Simulation summary

compound  space group  functional  remark  result
RbClO3  R3m, No. 160  DFT-r2SCAN  -  magnetic moment 0.00 μB/formula unit
Na5Br2Cl3  R-3m, No. 166  DFT-r2SCAN  -  magnetic moment per formula unit 0.00 μB
zinc-blende BeS  F-43m  DFT-HSE06  -  magnetic moment per formula unit 0.00 μB
Bi2Ti2V2O11  P1, No. 1  DFT-r2SCAN  another spin order may be lower  magnetic moment 1.99 μB/formula unit
MgBe8C3N2  I-4m2  r2SCAN+rVV10  -  net magnetic moment 0.00 μB per formula unit
MgHfPd  P4/nmm  DFT-PBEsol  -  total magnetic moment per formula unit 0.00 μB
W2MoO7F2  C2, No. 5  DFT-r2SCAN  -  magnetic moment per formula unit 0.00 μB
KTl2CuO2  Pnnm, No. 58  optB88-vdW  -  magnetic moment 0.00 μB per formula unit
CuCdSn2O6  R3, No. 146  revPBE  another spin order may be lower  net moment 1.0 μB/formula unit
CaCu5-type YNi5  -  DFT-PBE  -  total spin moment 1.62 μB per formula unit
ScVMo  Imma, No. 74  DFT-r2SCAN  -  magnetic moment 0.00 μB per formula unit
CsMg2InBr6  P-6m2, No. 187  DFT-r2SCAN  -  net magnetic moment 0.00 μB per formula unit
Mn2FeC6As6  P-31m  mBEEF  another spin order may be lower  magnetic moment 10.00 μB/formula unit
CoCu2  Fm-3m  RPBE  another spin order may be lower  total spin moment per formula unit 1.76 μB
Tl2Ag3InTe4  P-3m1, No. 164  r2SCAN+rVV10  -  net magnetic moment 0.00 μB/formula unit
AgCuHgGeTe4  I-4  DFT-HSE06  -  total magnetic moment 0.00 μB per formula unit
SrNiRu2O8  C2/m, No. 12  r2SCAN+U  -  net moment per formula unit 0.00 μB
GdMgAu  P-62m, No. 189  DFT-PBE  -  magnetic moment 0.00 μB/formula unit
PbFCl-type SmOCl  -  DFT-HSE06  other calculations of this phase find no net moment  magnetic moment per formula unit 5.00 μB
MgAl10O16  R3m  DFT-r2SCAN  -  net magnetic moment 0.00 μB per formula unit
GdRuB4  Cmmm  DFT-r2SCAN  -  net magnetisation per formula unit 0.00 μB
Zr3Al2O  P4132  DFT-r2SCAN  -  magnetic moment 0.00 μB per formula unit
Hf2TaSi2  P4/mbm, No. 127  DFT-r2SCAN  -  total spin moment 0.00 μB/formula unit
Rh3CuGa2  P-3m1  DFT-PBE  -  magnetic moment 0.00 μB/formula unit
Fr2HgO2  R-3m, No. 166  DFT-r2SCAN  -  magnetic moment 0.00 μB/formula unit
LiCaLaSe3  Cmcm, No. 63  r2SCAN+rVV10  -  net magnetic moment 0.00 μB per formula unit
Ca3CuH8  P4/mmm, No. 123  DFT-r2SCAN  -  total spin moment per formula unit 0.00 μB
Cs4NaLu3Ta2O12  P21212  r2SCANh  -  total spin moment 0.00 μB per formula unit
Nd3GaC3  P63/m  r2SCAN+D4  4f moments left out  net magnetic moment 0.00 μB/formula unit
Cu2TiO5  C2, No. 5  DFT-r2SCAN  the magnetic order is undecided  magnetic moment 0.66 μB/formula unit
CrCuMn2O4F4  Immm  BEEF-vdW  another spin order may be lower  net moment 10.42 μB/formula unit
KRhSn  P4/nmm, No. 129  DFT-r2SCAN  -  net moment per formula unit 0.00 μB